{"formula": "Ba2Cr2MnO8", "sg": "C2/m", "xc": "r2SCAN meta-GGA", "remark": "another spin order may be lower", "total magnetic moment [μB per formula unit]": 7.01}
{"formula": "Li₂Se₂V", "sg": "P4̄m2, #115", "xc": "DFT-LDA", "remark": "another spin order may be lower", "net magnetic moment per formula unit [μB]": 2.92}
{"formula": "BMn₂Pd₆", "sg": "P4/mmm, #123", "xc": "r2SCAN meta-GGA", "net magnetic moment per formula unit [μB]": 9.31}
{"formula": "Co2NiAl4", "sg": "P4/mmm", "xc": "r2SCAN meta-GGA", "remark": "the magnetic order is undecided", "net magnetic moment [μB per formula unit]": 1.09}
{"formula": "AgN₈Na₇O₈Si₈", "sg": "P1, #1", "xc": "r²SCAN+rVV10", "total magnetic moment per formula unit [μB]": 0.00}
{"formula": "CeRb₂Se₄Sn", "sg": "P2/m, #10", "xc": "r²SCAN+rVV10", "net magnetic moment [μB per formula unit]": 0.00}
{"formula": "lead chloride", "sg": "Fm3̄m, #225", "xc": "r²SCAN+rVV10", "magnetic moment [μB per formula unit]": 0.00}
{"formula": "Li3TaO4", "sg": "P2/c", "xc": "r2SCAN meta-GGA", "magnetic moment per formula unit [μB]": 0.00}
{"formula": "hexagonal GePd₂", "xc": "DFT (PBE)", "magnetic moment [μB/formula unit]": 0.00}
{"formula": "Cd₂K₂PSn", "sg": "P4mm, #99", "xc": "r2SCAN meta-GGA", "remark": "the magnetic order is undecided", "magnetic moment [μB/formula unit]": 0.00}
{"formula": "Nb2WPd", "sg": "Cmmm", "xc": "r2SCAN meta-GGA", "magnetic moment per formula unit [μB]": 0.00}
{"formula": "GeRh₄₈W₂₃", "sg": "Pm, #6", "xc": "r2SCAN meta-GGA", "net moment per formula unit [μB]": 0.00}
{"formula": "Be₂F₆Mg", "sg": "I4̄2m, #121", "xc": "DFT (PBE)", "magnetic moment per formula unit [μB]": 0.00}
{"formula": "orthorhombic As₂Ni₃O₈", "xc": "PBE+U", "net magnetic moment per formula unit [μB]": 0.00}
{"formula": "H₅Mn₂Ni₆", "sg": "R3̄m, #166", "xc": "r2SCAN meta-GGA", "net moment [μB/formula unit]": 10.54}
{"formula": "AlBiO₃", "sg": "Pcca, #54", "xc": "r2SCAN meta-GGA", "magnetic moment per formula unit [μB]": 0.00}